Simulation summary

Task: estimate the optB88-vdW result for Li2PtAl (F-43m).
Answer: softest optical mode frequency at q = 0 (negative if unstable) 196.2 cm⁻¹

Q: What does DFT-r2SCAN give for γ-ZrCuLi2O4?
A: The E_f is -2.37 eV atom⁻¹.